LiCrBr4 [P2/m], 300 K by r2SCAN+U+rVV10 => median group velocity of heat-carrying phonons along the direction of highest thermal conductivity 1.7 km s⁻¹, median phonon scattering time for heat-carrying modes in the direction of best heat conduction 6.5 ps
RbAgTe [P63/mmc] by r2SCAN+rVV10 => rubidium electric field gradient (V_zz) -1.59 ×10²¹ V/m², asymmetry parameter η of the Rb EFG tensor 0.00, abs(C_Q) for Rb 5.12 MHz, highest NQR transition frequency for Rb 2.56 MHz, silver electric field gradient (V_zz) 17.2 ×10²¹ V/m², asymmetry parameter η of the Ag EFG tensor 0.00
Pt2CuB2 [I4/mmm] by r2SCAN => abs(C_Q) for B 0.906 MHz, highest NQR transition frequency for B 0.453 MHz
Sc3Ag2Ga [P4/mmm] by r2SCAN => enthalpy of formation -0.41 eV per atom
Sr2HfS4 [P2_1/m] by r2SCAN+rVV10 => theoretical E_g 2.80 eV
SnPbS4 [P2_1/c] by LC-ωPBE => theoretical E_g 4.76 eV
Pd4BiSe [Imma] by r2SCAN => mean atomic volume 17.9 A^3/atom
Sr2MnAlTe5 [Cmc2_1] by r2SCAN+rVV10 => centre of gravity of the occupied Te 5p states with respect to the Fermi energy -2.13 eV
Mg2Y2Rh4SnSi3 [C2/m] by MACE-MPA-0 (machine-learned potential) => energy per atom referenced to the Cm atomic arrangement 10.29 meV/atom
L11 CoPt(01-12) surface by r2SCAN => surface energy σ 1.69 J/m2
Mn2AlZn [P4/mmm] by AM05 => average DOS within approximately ±0.2 eV of the Fermi level 0.605 states/eV per atom, average Fermi velocity 3.399 10⁵ m/s, spin polarisation in the vicinity of the Fermi level -31.48 %, largest local magnetic moment (spin contribution) 2.509 μB
Bi15O16Te2Cl15 [P4mm] by HSE06+D3 => mean atomic volume 18.1 A^3/atom
Tl4Mn3InF12 [Im-3m] by r2SCAN+U => average Bader charge of Tl 0.85 e, average Bader charge of Mn 1.65 e, average Bader charge of In 1.70 e, average Bader charge of F -0.84 e
Nd2NiO4 [P4_2/ncm] by r2SCAN => T_N (without 4f moments) 241 K, mean-field transition temperature T_MF without 4f moments 532 K, Weiss temperature neglecting the 4f magnetic moments -489 K, energy span of the magnon dispersion 156 meV, spin-wave velocity along the fastest direction 64 km s⁻¹
SrZn2In [F-43m] by LDA => lowest zone-centre optic mode frequency (negative when imaginary) 75.11 1/cm
Gd2MgBe2Si2O10 [P2_1/c] by r2SCAN => ρ_calc 5.34 g cm⁻³, formation energy with respect to competing phases -23 meV/atom, atomisation energy per atom 6.55 eV per atom
K2TaSbO6 [Fm-3m] by a fit to the RPA's screening (on r2SCAN's bands) => reciprocal screening length 1.44 Å⁻¹
OsAsP [Pmn2_1], start: r²SCAN by G0W0@r2SCAN => smallest direct quasiparticle gap from G0W0 on top of r2SCAN 1.41 eV, smallest vertical gap minus band gap by single-shot GW on r2SCAN orbitals 0.32 eV
In2SnSb [R3m] by LDA (remark: doubtful: it includes the strain energy of another functional's geometry) => enthalpy of formation 0.07 eV per atom
Ni5Ga [C2/m] by r2SCAN => gallium electric field gradient (V_zz) -0.74 ×10²¹ V/m², asymmetry parameter η of the Ga EFG tensor 0.36, abs(C_Q) for Ga 3.04 MHz, highest NQR transition frequency for Ga 1.55 MHz
SrCaF5 [P4/mmm] by r2SCAN => intensity reflection coefficient at 450 nm 1 %, intensity reflection coefficient at 550 nm 15 %, intensity reflection coefficient at 633 nm 19 %, intensity reflection coefficient at 650 nm 18 %
MoBr3 [P6_3/mcm] by r2SCAN+U+rVV10 => shear modulus 6.2 GPa, Young's modulus 16.2 GPa, Poisson ratio (ν) 0.31, ρ_calc 4.66 g cm⁻³, K 13.3 GPa, universal anisotropy index (5G_V/G_R + K_V/K_R − 6) 6.9; vs experimental value: density = 4.89 g/cm³ (hexagonal, 298 K)
Pt2Au2IrO5 [Pmn21], no spin by r2SCAN => enthalpy of formation -0.48 eV per atom
TlAs2O6 [P-31m] by r2SCAN => n(As 4p) per atom summed over filled states 1.2, DOS-weighted average of E − E_VBM over occupied As 4p states -5.72 eV, n(O 2p) per atom summed over filled states 4.9, DOS-weighted average of E − E_VBM over occupied O 2p states -3.01 eV